Simulation summary

r2SCAN meta-GGA predicts that melt-quenched amorphous Ca59Zr20Mg16P5 (at.%) (remark: a learned potential made the glass; the alloy has partly unmixed; this method failed its lab check) has a total thermal conductivity at 300 K of 5.51 W m-1 K-1, an electronic contribution to the thermal conductivity at 300 K of 5.12 W m-1 K-1 and a phonon contribution to the thermal conductivity at 300 K of 0.38 W m-1 K-1.